Simulation summary

P-4m2 AlGaAs2(112) [zincblende (110)] deposited on P-4m2 InGaP2(100) [zincblende (110)], fit 4 was studied in r²SCAN+rVV10, where its work of separation (WoS) equals 1.90 J m-2, its shortest interfacial contact distance equals 2.35 angstrom and its interface dipole Δ equals -0.18 eV.

Fd-3m Ge(110) deposited on F-43m CuBr(110) was studied in r²SCAN+rVV10, where its work of separation (WoS) equals 1.00 J m-2, its shortest interfacial contact distance equals 2.28 angstrom and its interface dipole Δ equals 0.02 eV.

P21/c ZnAs2(100) deposited on Pnma Sb2Se3(101) was studied in r²SCAN+rVV10, where its work of interfacial separation equals 0.393 J m-2, its shortest interfacial contact distance equals 2.51 angstrom and its interface dipole Δ equals -0.318 eV.

Within r²SCAN+rVV10, Pnma ThSe2(100) on F-43m SiC(110) is found to have a work of interfacial separation of 1.38 J m-2, a shortest interfacial contact distance of 2.03 angstrom and an interface dipole Δ of 0.36 eV.